Calculated properties

crystal; space group; method; remark; result
SrCaOsH6; F-43m; MACE-MPA-0 (machine-learned potential); -; formation energy from the elements -0.6 eV atom⁻¹
Ba3Sc2TeO9; P63mc; r2SCAN; without LO-TO splitting; highest optical phonon frequency at Γ 801 cm⁻¹
Zr4CO; Pnc2; r2SCAN; -; "plasma frequency ωp 2.20 eV; vF,rms 2.17 ×10⁵ m/s; ρ·λ 23.6 ×10⁻¹⁶ Ω m²; ħω_p,min 1.88 eV; maximum Drude plasma frequency 2.56 eV; ρλ product along the best axis 18.6 ×10⁻¹⁶ Ω m²"
YbSe2; P4/nmm; r2SCAN; -; "spontaneous magnetization 0.11 T; spin polarization at the Fermi level -88 %"
C6H6BrCuNO4; P21/c; r2SCAN+rVV10; -; "electron m* (∥ b) 24 m0; electron m* at 19° relative to the a axis 31 m0"
YbNi2F8; C2; r2SCAN+U; -; "per-atom electron population of the occupied F(2p) states 5.6; normalized first moment of the occupied F 2p projected density of states about the VBM -3.09 eV"
Hg2WO4; C2/c; r2SCANh; -; volume per atom 16 Å3/atom
Mg5In; Amm2; BLYP; -; density of electronic states g(E) within roughly 0.2 eV on either side of the Fermi level 0.446 states/eV per atom